Computed values

Compound & Space group & Case & Method & Result \\
\hline
triclinic C₂₂H₂₅Br₂NO₂S₂Ge & P1̄ & - & PBEsol & harmonic mean of the directional hole effective masses 3.268 m_0 \\
GeSiSe3 & C2/m & holes & HSE06 with spin–orbit coupling & Seebeck coefficient (1e+18 cm⁻³ doping, 900 K) 665 uV/K; Seebeck coefficient (1e+19 cm⁻³ doping, 900 K) 467 uV/K; Seebeck coefficient (1e+20 cm⁻³ doping, 900 K) 269 uV/K; Seebeck coefficient (1e+21 cm⁻³ doping, 900 K) 77 uV/K \\
tetragonal Ir3 Ru1 Si4 Y2 & P4̄m2 & - & r2SCAN & Si 3p electron count per atom (filled states) 2.8; band center ε_3p − EF of occupied Si states -4.18 eV \\
Cu2SnTe3 & Imm2 & -0.8% biaxial strain in the (001) plane & PBEsol & frequency of the lowest Γ-point optical mode (negative values denote imaginary frequencies) 45.39 cm⁻¹ \\